Calculated properties

compound, space group, method, result
cubic RuTe₂, -, r2SCAN + SOC, spin-splitting energy ΔE (VB) 0.00 meV; valence-band spin-splitting strength αv 0.00 eV Å; spin splitting of the conduction band 0.00 meV; linear spin-splitting coefficient of the conduction band 0.00 eV Å
La3CoSn3, C2/m, r2SCAN, "electron occupation of the 5s subshell per tin atom 1.4; tin 5s band centre (filled states only, Fermi level at zero) -7.40 eV; electron occupation of the 5p subshell per tin atom 2.9; tin 5p band centre (filled states only, Fermi level at zero) -2.14 eV"